SevenNet-0 (machine-learned potential) run on Pb2MgSi2O7 (No. 113) finished: bulk modulus B = 65 GPa
r²SCAN run on ScGaSiO5 (Pnma) finished: bulk modulus B = 143 GPa
SOGGA run on ordered Hg0.8Cd0.2Se0.4Te0.6 (No. 44) finished: bulk modulus B = 47 GPa
MACE-MPA-0 (machine-learned potential) run on Ti3NbC2 (R-3m) finished: bulk modulus B = 158 GPa